We ran r2SCAN+U on monoclinic CuCr(PO₄)₂ in P2₁/m, no. 11 and found that its S_vib(50 K) is 6 J/(mol K), its S_vib(100 K) is 32 J/(mol K), its S_vib(200 K) is 106 J/(mol K), its S_vib(298 K) is 174 J/(mol K), its S_vib(600 K) is 336 J/(mol K) and its S_vib(1000 K) is 475 J/(mol K).
We ran PBEsol+DMFT on orthorhombic Ti₅Te(100) surface in Cmmm, no. 65 (8.1 Å thin film) and found that its Sommerfeld coefficient is 26.412 mJ/(mol K²).
When tetragonal MgHf₂Sn in P4/mmm, no. 123 is calculated with DFT-PBEsol, the frequency of the lowest Γ-point optical mode (negative values denote imaginary frequencies) is 123.4 cm-1, the directionally averaged linear coefficient of thermal expansion (CTE) at 300 K is 10.20 ppm/°C, the heat-capacity-weighted average of the mode Grüneisen parameters at 300 K is 1.545, the isobaric heat capacity C_p at T = 300 K is 98.64 J/(mol K) and the entropy at 298.15 K is 151.84 J/(mol K).
We ran DFT (r2SCAN) on trigonal LiThPt₂Ga₂ in P3̄m1, no. 164 and found that its ΔE_hull is 0.0 meV atom⁻¹, its atomization energy per atom is 5.07 eV atom⁻¹, its DOS at the Fermi level is 0.50 per eV per atom, its γ_band is 7.14 mJ/(mol K²), its ρ is 11.59 g/cm3 and its ΔH_f (incl. SOC) is -0.975 eV atom⁻¹.